## Zn2CdHgSe4 (I-42m)
DFT (PBEsol) results
B0: 58 GPa

## K2Th(AsO4)2 (P21/c)
r2SCAN meta-GGA results
B0: 49 GPa

## Ta6Te (C2/c)
r2SCAN meta-GGA results
B0: 143 GPa

## Sr10(PO4)6S (P-3)
r2SCAN meta-GGA results
B0: 78 GPa